DFT results

NASICON-type TlTi2P3O12 / HSE06 / unit cell volume (hexagonal axes, 108 atoms): 1421 Å³ / volume per atom: 13.16 Å³
NiCoHf3Si3 (Amm2) / PBE / unit cell volume (32 atoms): 488.2 Å³
NiNa3O3 (P-1) / r2SCAN+U / unit cell volume: 188.4 Å³ / number of formula units Z: 2
Ag2PtPd (F222) / optB86b-vdW / unit cell volume: 256.0 Å³ / number of atoms in the cell: 16 / volume per atom: 16.00 Å³
TiIn2CaO6 (Pc) / r2SCAN / unit cell volume (Z = 4): 483.2 Å³
HfSr3O5 (Pnma) / r2SCAN / unit cell volume: 573.5 Å³ / number of formula units Z: 4 / volume per atom: 15.93 Å³
Zn2Ni4La (I4/mmm) / r2SCAN / unit cell volume: 198.0 Å³ / number of atoms in the cell: 14
Nb2S5 (I4/mmm) / LDA / unit cell volume (Z = 2): 464.2 Å³ / volume per atom: 33.16 Å³
ZnIrCaH6 (F-43m) / r2SCAN / unit cell volume: 346.3 Å³ / number of atoms in the cell: 36
In2BaSe4 (P4/nbm) / r2SCAN+rVV10 / unit cell volume: 434.6 Å³ / number of atoms in the cell: 14
Cu (copper) / r2SCAN / unit cell volume: 45.71 Å³ / number of atoms in the cell: 4 / volume per atom: 11.43 Å³
S (sulfur) (P3221) / r2SCAN+rVV10 / unit cell volume: 213.8 Å³ / number of atoms in the cell: 9
Ga2Al2SbAs3 (Pmm2) / PET-OMat-S (machine-learned potential) / unit cell volume: 201.8 Å³ / number of formula units Z: 1
rhombohedral lanthanum aluminate / HSE06 / unit cell volume (hexagonal axes, 30 atoms): 325.0 Å³
Zr6CBi (R-3) / AM05 / unit cell volume (hexagonal axes, 24 atoms): 496.6 Å³
Ag3Li3I5Br (P3m1) / PBEsol / unit cell volume (12 atoms): 307.7 Å³ / volume per atom: 25.64 Å³